Simulation summary

compound & symmetry & method & conventional cell volume [Å³] & number of atoms in the cell & volume per atom [Å³] \\
\hline
Ga2Sn2S5 & Pna21 & PBEsol & 823.7 & 36 & 22.88 \\